Computed values

Crystal	Symmetry	System	Functional	Remark	ΔE_sub [eV]
RhCu2Al3	P4/mmm	Ge substituting for Al (next to 6 Al, 4 Cu and 4 Rh), 1 in 12	r²SCAN	-	1.70
Sr2GeAsSb	P-1	gallium at the germanium position, substitution level 1/6	HSE	-	-0.32
Ag2HgSnS2Se2	C2	Te substituting for Se, 1 in 8	GGA-PBEsol	-	0.29
MgHg3SeTe3	R3m	sulfur at the tellurium position (next to 1 Hg and 3 Mg), substitution level 1/12	SOGGA	-	-0.74
CuMnVO4	Cmcm	titanium at the vanadium position, substitution level 1/4	r²SCAN	not the ground state	-1.00
Pd5HgP	P4/mmm	gold at the mercury position, substitution level 1/4	MS2	doubtful: it includes the strain energy of another functional's geometry	0.59
NaBH3	P-1	Li substituting for Na, 1 in 12	PBEsol+D3(BJ)	doubtful: it includes the strain energy of another functional's geometry	0.00
HfTi5N5	C2/m	tungsten at the hafnium position, substitution level 1/4	vdW-DF-C09	doubtful: it includes the strain energy of another functional's geometry	3.25
Hg3Zn4S7	I-4m2	tellurium at the sulfur position (site 2 of 4), substitution level 1/14	LDA	doubtful: it includes the strain energy of another functional's geometry	0.97
Ag2Al2SSe3	C2	I substituting for S, 1 in 4	HSE	doubtful: it includes the strain energy of another functional's geometry	2.77
HfCuGaAl	Pmmm	Au substituting for Ga, 1 in 8	r²SCAN+SOC	doubtful: it includes the strain energy of another functional's geometry	0.28
β1-Ni3Si	-	copper at the nickel position, substitution level 1/24	r²SCAN	-	0.40
EuIrAl4Si2	P4/mmm	lanthanum at the europium position, substitution level 1/4	SevenNet-0 (machine-learned potential)	-	-0.40
orthorhombic AgCNS	Pnnm	germanium at the sulfur position, substitution level 1/8	r²SCAN+D3(BJ)+SOC	-	1.99
squaric acid (C2HO2)	-	nitrogen at the oxygen position (site 4 of 4), substitution level 1/16	MACE-MPA-0+D3(BJ) (machine-learned potential)	doubtful: it relaxed to a cell whose proportions differ from the given one's by over 8%	2.85
Ti4NbAl5	Cm	lead at the aluminum position (next to 6 Al, 2 Nb and 4 Ti), substitution level 1/15	r²SCAN+rVV10	doubtful: it includes the strain energy of another functional's geometry	1.42
V5Sb4	I4/m	molybdenum at the vanadium position (12-fold site), substitution level 1/15	LDA	doubtful: it includes the strain energy of another functional's geometry	-0.03
wurtzite-derived Mg2PN3	-	selenium at the phosphorus position, substitution level 1/6	LDA	doubtful: it includes the strain energy of another functional's geometry	7.56
RhPt3	I4/mmm	iron at the rhodium position, substitution level 1/8	r²SCAN	doubtful	-1.36
Pd12Au3Sb	P4/mmm	indium at the gold position (site 1 of 2), substitution level 1/6	GGA-PBEsol	doubtful	-1.73
Ga4SnSb2Se	I-42m	Bi substituting for Sb, 1 in 10	PET-OMat-S+D3(BJ) (machine-learned potential)	-	0.42
Zn2GeO4	I4_1/amd	boron at the germanium position, substitution level 1/4	r²SCAN	-	1.71
LaTiAlGe2	I-4m2	tungsten at the titanium position, substitution level 1/5	HSE	-	1.97
GaAl4NAs4	Cm	tellurium at the arsenic position (site 1 of 4), substitution level 1/20	r²SCAN	-	1.03